DFT results

AuPdF$_6$ (P2$_1$/c, #14) / r2SCAN / calculated volumetric deformation potential of the energy gap: -2.53 eV / calculated direct-gap volume deformation potential a$_V$: -0.40 eV / logarithmic volume derivative of the magnetic moment: 0.00